Calculated properties

formula  symmetry  system  measured  functional  result
TaRu2Cu  I-4m2  on the lattice of TaRu2Pt  -  rev-vdW-DF2  calculated E_gap 0.0 eV
C14H10F4N2O4  P-1  -  -  r²SCAN+rVV10  number of electrons in occupied 2p states per N atom 3.4; normalized first moment of the occupied N 2p projected density of states about the VBM -4.11 eV; number of electrons in occupied 2p states per F atom 5.2; normalized first moment of the occupied F 2p projected density of states about the VBM -5.82 eV
palmierite-type strontium orthovanadate  -  Na_Sr center (10-fold site), 1 out of 6  undoped Sr3V2O8 (rhombohedral, R-3m): optical gap = 3.85 eV (fundamental absorption boundary, optical absorption)  HSE06  calculated largest eigenvalue gap in the neighborhood of the Fermi level 4.237 eV; calculated highest occupied to lowest unoccupied eigenvalue gap 0.000 eV
Ru2CoCuAl2  P4/mmm  (110) surface, 4.1 Å film  -  PBEsol  total magnetic moment per atom 0.3 Bohr magnetons per atom